Formula, Space group, Method, Plasma frequency [eV], "vF,rms [×10⁵ m/s]", ρ·λ [×10⁻¹⁶ Ω m²], Minimum plasma energy ħω_p [eV], Highest plasma frequency ωp in any direction [eV], ρ × λ (best axis) [×10⁻¹⁶ Ω m²]
Sr2YZrO6, P21/c, DFT (r2SCAN), 0.81, 0.77, 61.8, 0.81, 0.82, 60.9
PuRuAsH2, Cmcm, DFT (r2SCAN), 2.54, 2.39, 26.3, 1.33, 3.03, 18.8